Simulation summary

r2SCAN with HSE06 band edges run on rock-salt yttrium nitride (Fm-3m, No. 225), O substitutional on N (O_N) (remark: further charges may be stable; Its formation energy is below zero at every Fermi level, so either the crystal takes up this defect in bulk, or a competing phase that would limit it isn't listed) finished: charge-state transition level (+/0) referenced to the VBM = 1.10 eV, charge-state transition level (+/0) under the CBM = 0.00 eV
r2SCAN with HSE06 band edges run on cubic Nb3Sb2Te5 (I-43m, No. 217), Br substitutional on Te (Br_Te), 12d: 0.25, 0.5, 0 finished: charge-state transition level (+/0) referenced to the VBM = 1.18 eV, charge-state transition level (+/0) under the CBM = 0.07 eV
r2SCAN with HSE06 band edges run on triclinic Ga27As26N (P1, No. 1), N self-interstitial (N_i) finished: charge-state transition level (0/−) referenced to the VBM = 0.77 eV, charge-state transition level (0/−) under the CBM = 0.30 eV
r2SCAN with HSE06 band edges run on lanthanum hafnate pyrochlore, La vacancy (V_La) finished: charge-state transition level (3+/2+) referenced to the VBM = 0.43 eV, charge-state transition level (3+/2+) under the CBM = 5.55 eV, charge-state transition level (2+/0) referenced to the VBM = 0.80 eV, charge-state transition level (2+/0) under the CBM = 5.19 eV, charge-state transition level (2−/3−) referenced to the VBM = 1.11 eV, charge-state transition level (2−/3−) under the CBM = 4.87 eV